Simulation summary

formula & space group & functional & distance to the next valence band [eV] \\
\hline
potassium lanthanum cadmium chloride (KLaCdCl$_{6}$) & P$\bar{3}$1c, trigonal & r²SCAN+rVV10 & 0.00 \\
ordered SrCd$_{0.5}$Zn$_{0.5}$OSe & P3m1, trigonal & r2SCAN & 0.00 \\
(C$_{10}$H$_{10}$N$_{2}$)(C$_{4}$O$_{4}$) & P$\bar{1}$, triclinic & r²SCAN+rVV10 & 0.49 \\
CsHoSnCl6 & P312 & r²SCAN+rVV10 & 1.54 \\
RhSr$_{2}$SbO$_{6}$ & P2$_{1}$/c, monoclinic & r2SCAN & 0.00 \\
Rb5KCl6 & C2/m & r²SCAN+rVV10 & 0.00 \\
NaIn(PO4)F & C2/c & r2SCAN & 0.01 \\
mascagnite (diammonium sulfate) & - & r²SCAN+rVV10 & 0.00 \\